Simulation summary

Cr2O3 (chromium sesquioxide) in R-3c, #167 by r2SCAN+U -> energy released on reaction with ice 0.21 eV per molecule